DFT results

Formula & Symmetry & Case & Functional & Remark & Result \\
\hline
Sn3Si6C & Imm2 & +1% biaxial strain in the (001) plane, other dimensions held & PET-OMAD-S (machine-learned potential) & - & strain energy E_s 2.341 meV/atom; average in-plane stress (σ_xx + σ_yy)/2 (tensile > 0) 1.692 GPa \\
Rb4Dy3NpS8 & R-3m & - & r2SCAN+rVV10 & - & effective density of states in the valence band at room temperature 1e+20 cm⁻³; energy offset ΔE to the next same-spin valence band 0.00 eV; energy distance to the opposite-spin VBM 1.75 eV \\
trirutile Bi2MgO6 & - & temperature: 300, grain: 50 & Boltzmann equation in PET-MAD, on a structure that the potential relaxed and DFT didn't & - & κ_l,avg (grain size 50 nm, 300 K, MLIP-BTE) 5.80 W/(m·K) \\
Th & Fm-3m & - & r2SCAN & - & net magnetic moment μ 0.00 μ_B/atom \\
C14H16N14Zn & C2/m & - & r2SCAN+rVV10 shifted to the HSE06 gap & - & refractive index along the b axis at 589 nm 1.67; 589 nm refractive index for polarization 5° off the c-axis 1.71; index of refraction at 589 nm approximately perpendicular to the bc-plane 1.83 \\
PaAs2 & P4/nmm & - & r2SCAN & - & unscreened plasma frequency 3.83 eV; rms Fermi velocity ⟨v_F²⟩^(1/2) 4.72 ×10⁵ m/s; bulk resistivity × electron mean free path 17.3 ×10⁻¹⁶ Ω m²; minimum unscreened plasma frequency 1.44 eV; max. plasma freq. 4.58 eV; electrical resistivity times electron mean free path (ρ·λ) for transport along the best axis 12.5 ×10⁻¹⁶ Ω m² \\
MnScF5 & C2/c & - & r2SCAN+U & elastically unstable & 11 component of the elastic stiffness tensor in Voigt notation 160 GPa; 12 component of the elastic stiffness tensor in Voigt notation 16.0 GPa; 13 component of the elastic stiffness tensor in Voigt notation 58.7 GPa; 22 component of the elastic stiffness tensor in Voigt notation 125 GPa; 23 component of the elastic stiffness tensor in Voigt notation 42.0 GPa; 33 component of the elastic stiffness tensor in Voigt notation 117 GPa \\
ScPdSn2 & P4/mmm & - & r2SCAN & - & density of states at the Fermi level with spin-orbit coupling 0.48 per eV per atom \\
SnGeO3 & P21/c & - & r2SCAN+rVV10 & - & electron effective mass m_e* at 8° from the (001) normal 0.49 m_e; electron effective mass at 8° from the a axis 0.51 m_e; b-axis electron effective mass 0.93 m_e \\
InSn3Bi & P21/m & (001) surface, 8.7 Å film & mBEEF & - & work function φ 4.35 eV \\
Li2CaGe & Fm-3m & (110) face, 6.9 Å thick layer & PBEsol & - & average DOS within approximately ±0.2 eV of the Fermi level 0.274 states/eV per atom \\
ErNiO3 & P21/c & - & HSE06 & 4f moments left out & maximum absolute local magnetic moment on Ni (atomic-sphere integration) 1.56 Bohr magnetons \\
Zr4RhCo & I422 & Hf substituting for Zr, 1 in 16 & PET-MAD-S 1.6 (machine-learned potential) & - & ΔE_sub -0.05 eV \\
Rh3Ir2Pd & P4/mmm & - & r2SCAN & metallic, and in good metals electrons carry most of the heat & K/μ 1.87; longitudinal sound velocity 5.58 km/s; shear sound velocity 3.12 km/s; mean sound velocity v_m 3.47 km/s; Debye temperature (Θ_D) 428 K; κ_ph,min 1.1 W/(m·K) \\
Mn3Co4 & I4/mmm & - & MEAM (force field) & - & lowest zone-center optical phonon frequency (negative if imaginary) 110.4 cm⁻¹ \\
Y4Pd3Si & Pmm2 & - & r2SCAN & - & 44 component of the elastic stiffness tensor in Voigt notation 35.5 GPa; 55 component of the elastic stiffness tensor in Voigt notation 19.7 GPa; 66 component of the elastic stiffness tensor in Voigt notation 40.9 GPa \\
HgMgTe (Hg content 88.6%) & F-43m & disordered solid solution & r2SCAN+rVV10 & - & volume 34.6 Å³ per atom \\
VSi2 & Cmcm & - & PET-OMAD-S (machine-learned potential) & doubtful: it relaxed to a cell whose proportions differ from the given one's by over 8% & lowest zone-center optical phonon frequency (negative if imaginary) 188.6 cm⁻¹ \\
WSe2 & P63/mmc & temperature: 600, bands: hse06, carriers: holes, doping: 19 & r2SCAN's bands fitted to HSE06's (with spin-orbit coupling) & - & bandgap of the input band structure (HSE06 with SOC) 1.12 eV \\
YPt4In6 & I-42m & - & r2SCAN & - & occupation n_5p per In atom 2.0; occupied In 5p band center relative to the Fermi level -3.28 eV \\
Ga25Al12B36 & P-1 & spin-unpolarized & r2SCAN & - & formation energy from the elements 0.05 eV per atom \\
Tl3Ca2PaSe6 & C2/m & - & r2SCAN+rVV10 shifted to the HSE06 gap & - & calculated absorption threshold measured from the band-gap energy 0.61 eV; direct-transition absorption onset at α = 10 × 10⁴ cm⁻¹ 3.09 eV; direct absorption coefficient at 589 nm 0.00 per μm; limiting efficiency of a 0.5-micrometre-thick solar cell based on the direct absorption spectrum 7.6 % \\
SrScGe & P4/nmm & - & r2SCAN & - & unscreened plasma frequency 0.74 eV; rms Fermi velocity ⟨v_F²⟩^(1/2) 2.41 ×10⁵ m/s; bulk resistivity × electron mean free path 237 ×10⁻¹⁶ Ω m²; minimum unscreened plasma frequency 0.42 eV; max. plasma freq. 0.85 eV; electrical resistivity times electron mean free path (ρ·λ) for transport along the best axis 183 ×10⁻¹⁶ Ω m² \\
Y6Rh5Cu & Cmmm & (010) face, 14.3 Å thick layer & PET-OMAD-S (machine-learned potential) & - & surface energy σ 1.22 J/m2 \\
orthorhombic CaTiO3(010)/tetragonal SnO(001) interface & - & - & r2SCAN+rVV10 & - & interfacial work of separation 0.557 J/m2; smallest cross-interface atomic separation 3.09 Å; dipole potential step across the interface 0.979 eV \\
Ba2MgB6O12 & R-3 & magnesium on the barium site (Mg_{Ba}), growth conditions most conducive to defect formation & r2SCAN with HSE06 band edges & - & charge-state 0 formation energy (E_F at the VB maximum) 2.11 eV; charge-state -1 formation energy (E_F at the VB maximum) 8.50 eV; charge-state -2 formation energy (E_F at the VB maximum) 15.35 eV \\
Mg2IrAl3 & R-3m & - & r2SCAN & - & ε_2^inter(3 eV) 14; ε_2^inter(5 eV) 7.5 \\
VSbO4 & P21/c & absolute temperature 300 K & r2SCAN & - & upper cut-off frequency enclosing 50% of the integrated spectral thermal conductivity κ(ω) for 100 nm grains 128 cm⁻¹; upper cut-off frequency enclosing 90% of the integrated spectral thermal conductivity κ(ω) for 100 nm grains 306 cm⁻¹ \\
Ni2Co(PO4)2 & P21 & absolute temperature 300 K & r2SCAN+U & - & κ_lat (a axis) 5.1 W/(m·K); lattice thermal conductivity κ_l in the b direction 7.8 W/(m·K); κ_lat (c axis) 5.0 W/(m·K) \\
Ti6MnIn2 & P-62m & - & r2SCAN & - & incompressibility 99 GPa \\
NpCuSbO & P4/nmm & - & LDA & - & formation energy from the elements -1.27 eV per atom \\
SrZnMn(PO4)2 & P-1 & at 300 K & r2SCAN+U & - & lattice heat conductivity 2.2 W/(m·K); lattice thermal conductivity κ_l in the absence of isotopic disorder 2.2 W/(m·K); κ_L at 100 nm grain size 1.8 W/(m·K); thermal diffusivity α (lattice only) 0.94 mm²/s; C_V/V 2.35 MJ/(m³ K); heat-capacity-weighted anharmonic linewidth (% of frequency) 3.0 \\